DFT results

Crystal & Space group & Method & Result \\
\hline
triclinic ordered Hf0.25Ti0.75O2 & P-1 & r²SCAN & EFG V_zz (Hf) 11.1 ×10²¹ V/m²; η_Q(Hf) 0.20; Hf NQCC (absolute value) 902 MHz; max. NQR freq. (Hf) 192 MHz \\
Sc2MgPd & P4/mmm & r²SCAN & EFG V_zz (Sc) 1.61 ×10²¹ V/m²; η_Q(Sc) 0.29; Sc NQCC (absolute value) 8.56 MHz; max. NQR freq. (Sc) 1.82 MHz; EFG V_zz (Mg) -0.93 ×10²¹ V/m²; η_Q(Mg) 0.00 \\
triclinic NaFe2I2Br6 & P-1 & r2SCAN+U+rVV10 & EFG V_zz (Na) 0.152 ×10²¹ V/m²; η_Q(Na) 0.99; Na NQCC (absolute value) 0.383 MHz; max. NQR freq. (Na) 0.220 MHz; EFG V_zz (Fe) 3.62 ×10²¹ V/m²; η_Q(Fe) 0.13 \\
Hf2Mn2Si2C & C2/m & r²SCAN & EFG V_zz (Hf) -5.25 ×10²¹ V/m²; η_Q(Hf) 0.88; Hf NQCC (absolute value) 428 MHz; max. NQR freq. (Hf) 84.1 MHz; EFG V_zz (Mn) -3.58 ×10²¹ V/m²; η_Q(Mn) 0.78 \\